- PbSnS2 [C2/m], neutral lead-on-sulfur antisite (PbS) (site 4 of 4), 48-atom cell: r²SCAN average outward breathing displacement of the defect's nearest neighbours 0.089 Å, maximum host-atom displacement 0.287 Å
- BiGeSbO6 [P312]: r²SCAN main component V_zz of the EFG tensor at O -9.57 ×10²¹ V/m², EFG asymmetry parameter η at the O site 0.34, magnitude of the O quadrupole coupling constant 5.93 MHz, O NQR frequency ν_NQR (highest line) 1.74 MHz
- SrLaZnGa [F-43m]: r²SCAN plasma frequency 3.03 eV, rms electron group velocity at E_F 4.67 ×10⁵ m/s, ρλ 29.6 ×10⁻¹⁶ Ω m²
- V2Sn2SSe7 [Cm]: r²SCAN near-Fermi-level density of states (DOS, window half-width ≈ 0.4 eV) 0.465 states/eV per atom, spin polarization near the Fermi level 56.65 %, largest single-site spin moment (m_max) 1.418 μB